With SevenNet-l3i5 (machine-learned potential), we obtain for BaSrLa₂Cu₂B₂O₁₀ in P4 a cell volume V of 235.5 Å³ and a number of formula units Z of 1.
Calculations on MgYRh₂Sn₂ in P3̄m1 with MS0 yield a unit cell volume (Z = 1) of 118.5 Å³ and a volume per atom of 19.75 Å³.
Calculations on FeSi-type RuGe with LDA yield a volume of the conventional unit cell of 110.8 Å³ and a number of formula units Z of 4.
With HSE06, we obtain for In₄Al₂NSb₂As₃ in Pm a cell volume (Z = 1) of 312.2 Å³.
Calculations on KNbO₃ in Ima2 with r2SCAN yield a unit-cell volume of 597.2 Å³ and a number of atoms in the cell of 40.
Calculations on MgTaF₆ in C2/m with r2SCAN yield a unit cell volume (Z = 2) of 232.2 Å³.
With r2SCAN, we obtain for AgAu₃V₄O₁₆ in P1̄ a volume of the unit cell of 369.4 Å³ and a number of atoms in the cell of 24.
Calculations on HfSiC2 in R3m with LDA yield a unit cell volume (hexagonal axes) of 152.7 Å³ and a number of atoms in the cell of 12.
Calculations on Ni₂MnO₄ in C2/c with r2SCAN+U yield a unit cell volume of 285.6 Å³, a number of formula units Z of 4 and a volume per atom of 10.20 Å³.
With PBEsol, we obtain for CsTiO₆Cl in P312 a unit cell volume (Z = 1) of 137.1 Å³.
Calculations on Zn₃SiGe₂P₆ in C2 with PBEsol yield a cell volume of 463.9 Å³ and a number of formula units Z of 2.
Calculations on TlZnCl3 in C2/m with PET-MAD-S 1.6 (machine-learned potential) yield a volume of the unit cell (20 atoms) of 560.4 Å³.
Calculations on ordered AuInTe₀.₇₅Se₁.₂₅ in P1 with MACE-MPA-0+D3(BJ) (machine-learned potential) yield a conventional cell volume of 481.1 Å³ and a number of atoms in the cell of 16.
Calculations on Mo₃Al₂ in P4/mbm with mBEEF yield a cell volume V (10 atoms) of 149.8 Å³.
With WC, we obtain for ordered Zr₀.₅Ti₀.₅Fe₂Zn₂₀ in F4̄3m a conventional cell volume (184 atoms) of 2525 Å³.
Calculations on BeCd₄Zn₃O₈ in Pm with LDA yield a cell volume of 199.2 Å³ and a number of atoms in the cell of 16.
Calculations on BaPt3Ag2 in P6/mmm with TM yield a unit-cell volume (6 atoms) of 118.7 Å³.
Calculations on NaPbBiTe₃ in Imm2 with r2SCAN yield a conventional cell volume (12 atoms) of 402.1 Å³.
Calculations on Ta₂CrFe in Cmcm with r2SCAN yield a cell volume of 237.1 Å³ and a number of formula units Z of 4.
Calculations on CaAlF₆ in Fm3̄m with vdW-DF3-opt1 yield a cell volume V (Z = 4) of 525.1 Å³ and a volume per atom of 16.41 Å³.
Calculations on SrAuNiZn in R3m with PBEsol yield a volume of the conventional unit cell (hexagonal axes, Z = 3) of 253.9 Å³ and a volume per atom of 21.16 Å³.
With r2SCAN, we obtain for PdPt₃Te₇Se in P1 a volume of the conventional unit cell (12 atoms) of 287.2 Å³ and a volume per atom of 23.94 Å³.
With optB86b-vdW, we obtain for NbMoSe₄ in Cm a volume of the conventional unit cell (Z = 4) of 501.1 Å³.
With PBEsol, we obtain for h-ScN in P63/mmc a unit cell volume of 52.79 Å³ and a number of formula units Z of 2.